DFT results

InVBr4 [C2/m]
functional: r2SCAN+U+rVV10
total moment μ_tot: 2.01 μB per formula unit

B2 NaCl [Pm-3m]
functional: r2SCAN0
total moment μ_tot: 0.00 μB per formula unit

TiB4F3 [P4/mmm]
functional: GGA-PBE
total moment μ_tot: 1.32 μB per formula unit

CuRh2O6 [Pmn21]
functional: r²SCAN
total moment μ_tot: 0.00 μB per formula unit

LaIn2 [Imma]
functional: GGA-PBEsol
total moment μ_tot: 0.00 μB per formula unit

Bi3ScS6 [R-3]
functional: r2SCAN+rVV10
total moment μ_tot: 0.00 μB per formula unit

LiMn2Sn [I4/mmm]
functional: r²SCAN
total moment μ_tot: 0.00 μB per formula unit

LiSi [I41/a]
functional: r²SCAN
total moment μ_tot: 0.00 μB per formula unit

BaCu2Ga [R-3m]
functional: r²SCAN
total moment μ_tot: 0.00 μB per formula unit

BaSrFe4O8 [Imm2]
functional: r2SCAN+U
total moment μ_tot: 0.00 μB per formula unit

Li2UF6 [P321]
functional: r2SCAN+U
total moment μ_tot: 0.00 μB per formula unit

Zn3TlCrO6 [R3m]
functional: r²SCAN
remark: another spin order may be lower
total moment μ_tot: 3.00 μB per formula unit

Co3NiAg2Al6 [I4mm]
functional: HISS
remark: another spin order may be lower
total moment μ_tot: 3.90 μB per formula unit

PaNiSn [F-43m]
functional: r²SCAN
total moment μ_tot: 0.84 μB per formula unit

ilmenite CoTiO3
functional: r²SCAN
remark: other calculations of this phase find no net moment
total moment μ_tot: 3.0 μB per formula unit

C15 TaCo2 [Fd-3m]
functional: GGA-PBE
total moment μ_tot: 0.62 μB per formula unit

MnFe2PdNi2 [P4mm]
functional: PBEsol+SOC
remark: another spin order may be lower
total moment μ_tot: 10.90 μB per formula unit

TlCu4Se3 [P4/mmm]
functional: r2SCAN+rVV10
total moment μ_tot: 0.00 μB per formula unit

Ta6Ga2Ge9As [C2]
functional: r²SCAN
total moment μ_tot: 0.00 μB per formula unit

SrTi3O7 [C2/c]
functional: r²SCAN
total moment μ_tot: 0.00 μB per formula unit

AgNi [Cmmm]
functional: GGA-PBEsol
total moment μ_tot: 0.35 μB per formula unit

SrLaAlGeO6 [F-43m]
functional: HSE
total moment μ_tot: 0.00 μB per formula unit

thortveitite-type Mn2P2O7 [C2/m]
functional: GGA-PBEsol
remark: in its own antiferromagnetic order
total moment μ_tot: 0.00 μB per formula unit

NaOsO3 [Pnma]
functional: revTPSS
remark: in its own antiferromagnetic order
total moment μ_tot: 0.00 μB per formula unit

Ti4Al2CN [P-3m1]
functional: r²SCAN
total moment μ_tot: 0.00 μB per formula unit

ZrCrMo4N6 [P3m1]
functional: GGA-PBE
remark: another spin order may be lower
total moment μ_tot: 1.37 μB per formula unit

Al2OTe2 [P-3m1]
functional: r2SCAN+rVV10
total moment μ_tot: 0.00 μB per formula unit

Gd4CoI5 [P-1]
functional: r2SCAN+rVV10
total moment μ_tot: 0.00 μB per formula unit

CdNiTeO6 [P-31c]
functional: r2SCAN+U
total moment μ_tot: 0.00 μB per formula unit

GaNHF [P3m1]
functional: r2SCAN+rVV10
total moment μ_tot: 0.00 μB per formula unit

Ti5Cr2Pd21 [P-3m1]
functional: GGA-PBE
remark: another spin order may be lower
total moment μ_tot: 5.63 μB per formula unit

U2ScB6C3 [P6/mmm]
functional: r²SCAN
total moment μ_tot: 0.00 μB per formula unit